Computed values

| Crystal | Symmetry | System | Theory | Result |
|---|---|---|---|---|
| NaDyS2 | R-3m | - | r2SCAN+rVV10 | density 4.68 g/cm³; energy above competing phases -147 meV/atom |
| BaSrScTaO6 | I-4 | - | HSE06 | calculated band gap 4.9 eV |
| AlB2N2P | P3m1 | - | r2SCAN | lattice constant a 2.987 Å; lattice constant c 7.422 Å; density 3.115 g/cm³; mean distance to the nearest neighbour 1.654 Å |
| LiCl | P6_3mc | - | TASK | calculated excess of the least direct gap over the band gap in TASK 0.00 eV |
| Rb2PtCl4 | P4/mmm | - | r2SCAN | lowest optical phonon at the zone centre (negative if imaginary) 66.22 cm⁻¹ |
| K5La4Si4O16F | I-4 | - | HSE06 | calculated least direct gap 6.92 eV |
| 3R-InSe | - | - | r2SCAN+rVV10 | volume 29 Å³/atom |
| TbB3O6 | P2_1 | - | PBE | density 5.50 g/cm³ |
| GeSiC2 | P-4m2 | - | GFN1-xTB (tight binding) | electron effective mass 0.38 m_e |
| α-GeSe | Pnma | sheet, 1 layer | rev-vdW-DF2 | cleavage energy 0.5 J/m2 |
| NaPt3O4 | Pm-3n | - | isotropic Eliashberg theory in r2SCAN | superconducting temperature by isotropic Eliashberg theory 0.0 K |
| LiAuCl2 | P4_2/mcm | - | HSE06 | calculated band gap 3.4 eV |
| N2S3ClF | P2_1 | - | r2SCAN+D4 | magnetic moment 0.0 μB/atom |
| CsCl-type LuPd | Pm-3m | (110) surface | PBE | work function 3.5 eV |
| LaBiHI2 | R-3m | - | r2SCAN | volume 34 Å³/atom |
| TaNbSi | P3m1 | - | PBEsol | lowest optical phonon at the zone centre (negative if imaginary) 137.4 cm⁻¹; resistivity from phonons at 300 K (in the basal plane) 20.70 μΩ cm; resistivity from phonons at 300 K (along c) 30.97 μΩ cm; electrons' mean free path at 300 K 5.949 nm |